We ran r2SCAN meta-GGA on non-crystalline Si₀.₅Zn₀.₂₆Al₀.₂₄O₁.₆₂ (remark: a learned potential made the glass) and found that its static dielectric constant is 6.648.
When non-crystalline ZnSnInOx (Zn:Sn:In = 70:18:12) is calculated with r2SCAN meta-GGA (remark: a learned potential made the glass), the static dielectric constant is 14.091.